Within r2SCAN+rVV10, orthorhombic PdVSe₅ (Cmcm) is found to have a mean interband ε2 from 800 to 2500 nm of 21.
NaF(100) [Fm3̄m] on Mg₂Sn(111) [Fm3̄m], fit 3 was studied in r2SCAN+rVV10 with HSE06 band edges, where its valence offset (film less substrate) equals -6.98 eV and its conduction offset (film less substrate) equals 1.82 eV.
Within r²SCAN, Fe2Ir3 (R-3m) is found to have an elastic constant (C11) of 509 GPa, an elastic constant (C12) of 159 GPa, an elastic constant (C13) of 157 GPa, an elastic constant (C33) of 512 GPa, an elastic constant (C44) of 109 GPa and an elastic constant (C14) of -33.9 GPa.
Within GGA-PBEsol, HfTaNb2C2 (P3m1) (on the lattice of TiTaNb2C2) is found to have a resistivity times mean free path, ρλ (along c) of 17.69 10⁻¹⁶ Ω m².
The (100) surface of cubic InAl₃As₄ (P4̄3m) (outermost layer Al (out of InAl), subsurface 2 As, from the bulk band edges) was studied in HSE, where its surface electron affinity equals 3.95 eV.
tetragonal YAu₂ZnAl (I4̄m2) was studied in r²SCAN, where its computed band gap with spin-orbit coupling equals 0.00 eV.
monoclinic CaCrSiO₅ (C2/c) was studied in r2SCAN+U shifted to the HSE06 gap, where its onset of direct absorption at 10 per μm equals 1.99 eV and its efficiency of an ideal solar cell 0.5 μm thick by direct absorption equals 16.7 %.
Within r²SCAN, F on O's site next to a vacancy of Sn in rutile SnO2 (P42/mnm) (remark: the host may rearrange around F_O–v_Sn(+1); the host may rearrange around F_O–v_Sn(0); F_O–v_Sn can rearrange into a lower defect) is found to have a transition level above valence band (+1/0) of 0.75 eV.